CaMnO3 (Pnma)
functional: MACE-MPA-0 (machine-learned potential)
remark: not the ground state
unit cell volume (20 atoms): 218.7 Å³

Sr$_3$Mg$_2$Ag$_2$Bi$_4$ (P$\bar{3}$m1, no. 164)
functional: vdW-DF2
unit cell volume: 376.7 Å³
number of formula units Z: 1
volume per atom: 34.25 Å³

CoRuNi$_4$Zn$_2$C$_2$ (I4/mmm, no. 139)
functional: rMS-RPBEl
unit cell volume (Z = 2): 216.9 Å³
volume per atom: 10.84 Å³

Cs$_2$NaCdF$_6$ (Fm$\bar{3}$m, no. 225)
functional: HSE06
unit cell volume: 733.3 Å³
number of atoms in the cell: 40

tetragonal YPO$_4$
functional: vdW-DF2
unit cell volume (24 atoms): 303.1 Å³
volume per atom: 12.63 Å³

Lu4Si3GeO14 (Pm)
functional: MACE-MPA-0 (machine-learned potential)
unit cell volume: 279.9 Å³
number of atoms in the cell: 22

BiSbSeTe$_2$ (Cm, no. 8)
functional: PBE+D3(BJ)
unit cell volume: 307.4 Å³
number of atoms in the cell: 10

K$_2$TcBr$_6$ (Fm$\bar{3}$m, no. 225)
functional: r2SCAN+rVV10
unit cell volume: 1090 Å³
number of formula units Z: 4

Li$_4$Pd$_3$Ga (Im$\bar{3}$m, no. 229)
functional: r2SCAN
unit cell volume: 208.8 Å³
number of formula units Z: 2

ScBN$_2$ (P$\bar{3}$m1, no. 164)
functional: r2SCAN+rVV10
unit cell volume (Z = 2): 79.13 Å³

Fe$_2$RhP (I$\bar{4}$, no. 82)
functional: r2SCAN
unit cell volume (32 atoms): 388.5 Å³
volume per atom: 12.14 Å³

Cs$_2$TlCl$_3$ (Immm, no. 71)
functional: PBEsol
unit cell volume: 451.5 Å³
number of formula units Z: 2